Within LDA (VWN), HfNb2Mo3 [Cmmm, no. 65] (on the lattice of TaNb2Mo3) is found to have a D(E) averaged from about 0.2 eV below to about 0.2 eV above EF of 0.891 states/eV per atom.

Ge4C [R3m, no. 160] (+2% biaxial strain in the (0001) plane) was studied in GFN1-xTB (tight binding), where its D(E) averaged from about 0.2 eV below to about 0.2 eV above EF equals 0.136 states/eV per atom, its strain energy per atom equals 6.875 meV per atom and its ⟨σ∥⟩ (tension positive) equals 2.820 GPa.

the (110) IrPdCuGa surface [F-43m, no. 216] (4.2 Å film) was studied in r²SCAN, where its D(E) averaged from about 0.2 eV below to about 0.2 eV above EF equals 0.756 states/eV per atom.

Hf4Ru3Zn [P4/mmm, no. 123] (at 2 GPa) was studied in r2SCAN+SOC, where its D(E) averaged from about 0.2 eV below to about 0.2 eV above EF equals 0.204 states/eV per atom.

Within MS1, Sc6O [P-31m, no. 162] (-1.2% biaxial strain in the (0001) plane) is found to have a D(E) averaged from about 0.2 eV below to about 0.2 eV above EF of 1.441 states/eV per atom, a strain energy per atom of 3.842 meV per atom and a ⟨σ∥⟩ (tension positive) of -1.683 GPa.

Within GGA-PBEsol, Nb2CrMn [Fm-3m, no. 225] (+2% uniaxial strain along [001], other dimensions held) is found to have a D(E) averaged from about 0.2 eV below to about 0.2 eV above EF of 0.804 states/eV per atom, an average Fermi velocity of 3.946 10⁵ m/s, a strain energy per atom of 7.145 meV per atom and a uniaxial stress (tension positive) of 7.874 GPa.

TiNi5 [Cmmm, no. 65] (+1.5% biaxial strain in the (001) plane, other dimensions held) was studied in DFT-LDA, where its D(E) averaged from about 0.2 eV below to about 0.2 eV above EF equals 1.078 states/eV per atom.

Within rev-vdW-DF2, Ni5GeS2 [I4/mmm] is found to have a D(E) averaged from about 0.2 eV below to about 0.2 eV above EF of 0.625 states/eV per atom.

InB2P2Sb [P3m1, no. 156] (on the lattice of GaB2P2Sb) was studied in DFT-LDA, where its D(E) averaged from about 0.2 eV below to about 0.2 eV above EF equals 0.167 states/eV per atom.

Zr4O2SbS [P-6m2, no. 187] was studied in HSE, where its D(E) averaged from about 0.2 eV below to about 0.2 eV above EF equals 0.386 states/eV per atom.

TiCoPtAl [F-43m, no. 216] was studied in r2SCAN-L, where its D(E) averaged from about 0.2 eV below to about 0.2 eV above EF equals 0.270 states/eV per atom, its average Fermi velocity equals 2.817 10⁵ m/s, its spin polarization around the Fermi energy equals 69.23 % and its maximum spin magnetic moment on a single atom equals 1.540 μ_B.

Within HSE, CaPdAu6 [I4/mmm, no. 139] is found to have a D(E) averaged from about 0.2 eV below to about 0.2 eV above EF of 0.244 states/eV per atom.

Within rVV10, the (100) surface of Ti2TaW2Mo4 [C2/m] (6.4 Å film) is found to have a D(E) averaged from about 0.2 eV below to about 0.2 eV above EF of 1.031 states/eV per atom.

Within HSE, ZrGaSe [P4/nmm, no. 129] is found to have a D(E) averaged from about 0.2 eV below to about 0.2 eV above EF of 0.365 states/eV per atom.

the (11-20) La4AuAg2Ga surface [R-3m, no. 166] (7.9 Å film) was studied in sX-LDA, where its D(E) averaged from about 0.2 eV below to about 0.2 eV above EF equals 1.017 states/eV per atom.

Within HSE, In2Se [Cmcm] is found to have a D(E) averaged from about 0.2 eV below to about 0.2 eV above EF of 0.188 states/eV per atom.